{"compound": "ZnWS4", "space_group": "C2/c", "method": "rVV10", "volume of the conventional unit cell [Å³]": 535.5, "number of formula units Z": 4}
{"compound": "Mg5PdZn", "space_group": "P4/mmm", "method": "HSE06", "volume of the conventional unit cell (7 atoms) [Å³]": 141.9}
{"compound": "PtCuAl3", "space_group": "P3m1", "method": "AM05", "volume of the conventional unit cell (Z = 1) [Å³]": 76.55}
{"compound": "Mg3ZnS3Te", "space_group": "Amm2", "method": "PBE", "volume of the conventional unit cell (16 atoms) [Å³]": 395.9}
{"compound": "L21 AuCuZn2", "method": "PET-MAD-S 1.6 (machine-learned potential)", "volume of the conventional unit cell [Å³]": 226.1, "number of atoms in the cell": 16}
{"compound": "Ti3Ta4W12Ru4Os4Sn3", "space_group": "Amm2", "method": "r²SCAN", "volume of the conventional unit cell [Å³]": 951.6, "number of formula units Z": 2}
{"compound": "Li2BiSbS4", "space_group": "Pmma", "method": "PBE", "volume of the conventional unit cell [Å³]": 336.9, "number of atoms in the cell": 16}
{"compound": "ZrCo3B2", "space_group": "P6/mmm", "method": "PBE", "volume of the conventional unit cell (Z = 1) [Å³]": 62.00, "volume per atom [Å³]": 10.33}
{"compound": "Nb3SeS4", "space_group": "P3m1", "method": "r2SCAN+rVV10", "volume of the conventional unit cell (16 atoms) [Å³]": 304.6}
{"compound": "Ga8Sb5As3", "space_group": "I-4m2", "method": "OFR2", "volume of the conventional unit cell [Å³]": 832.5, "number of formula units Z": 2}
{"compound": "InGa3Al4N2As6", "space_group": "Cm", "method": "GFN1-xTB (tight binding)", "volume of the conventional unit cell [Å³]": 667.3, "number of formula units Z": 2, "volume per atom [Å³]": 20.85}
{"compound": "Mg2HfFeRh4", "space_group": "P4/mmm", "method": "PBEsol", "volume of the conventional unit cell (Z = 1) [Å³]": 117.7}